First-principles data

Q: What does r2SCAN+rVV10 give for tetragonal Cs₂PdI₄ (space group P4/mmm)?
A: The computed Eg is 1.19 eV.

Task: estimate the GW (G0W0 from r2SCAN) result for monoclinic Pt₂SnSe₆ (space group C2/m).
Answer: computed Eg 1.15 eV

Q: What does r²SCAN give for monoclinic perovskite BiScO₃?
A: The computed Eg is 3.23 eV.

Q: What does HSE give for tetragonal KBiF₄ (space group P4/mmm)?
A: The computed Eg is 4.93 eV.